DFT results

Crystal & Space group & Theory & Result \\
\hline
Hf$_{3}$Lu$_{4}$O$_{12}$ & No. 2 & DFT (r2SCAN) & unit-cell volume 476.9 Å³; number of formula units Z 2 \\
NbO$_{8}$ScSi$_{2}$ & No. 119 & DFT (PBEsol) & unit cell volume (Z = 2) 249.0 Å³; volume per atom 10.38 Å³ \\
Li2HgSiSe4 & C2 & hybrid DFT (HSE06) & conventional cell volume (Z = 2) 390.3 Å³; volume per atom 24.39 Å³ \\
Cd3Hg2S3Se2 & R3m & Stillinger-Weber (force field) & unit-cell volume (hexagonal axes) 782.6 Å³; number of formula units Z 3 \\
Cd$_{2}$MgSSe$_{2}$ & No. 44 & PET-OMat-S (machine-learned potential) & cell volume (Z = 2) 329.9 Å³ \\
Ga2Si2O7 & C2/m & DFT (r2SCAN) & conventional cell volume 228.6 Å³; number of atoms in the cell 22 \\
Fe$_{3}$Mn$_{2}$Pt$_{3}$ & No. 25 & PET-OMat-S (machine-learned potential) & volume of the unit cell (8 atoms) 99.55 Å³; volume per atom 12.44 Å³ \\
CdZrO3 & R3c & MACE-MPA-0+D3(BJ) (machine-learned potential) & cell volume (hexagonal axes, 30 atoms) 398.1 Å³; volume per atom 13.27 Å³ \\
InGa3N4 & Pmm2 & PET-OMat-S+D3(BJ) (machine-learned potential) & conventional cell volume 99.84 Å³; number of formula units Z 1 \\
Na3ScCl6 & P21/c & r²SCAN+rVV10 & unit cell volume (Z = 2) 457.2 Å³ \\
Cs3ErAs2 & Ia-3 & DFT (r2SCAN) & cell volume (Z = 16) 3722 Å³ \\
Zr2N & P42/mnm & DFT (r2SCAN) & volume of the unit cell (6 atoms) 96.84 Å³; volume per atom 16.14 Å³ \\